Calculated properties

RbKO (R-3m) by vdW-DF3-opt2 → cell volume V (hexagonal axes, 18 atoms) 420.1 Å³
CuGa2Si2As5 (P1) by hybrid DFT (HSE06) → cell volume V (10 atoms) 215.4 Å³